First-principles data

Compound & Space group & Theory & Volume of the unit cell [Å³] & Number of formula units Z \\
\hline
W$_3$Rh$_2$Pt & P3m1 & MS2 & 89.68 & 1 \\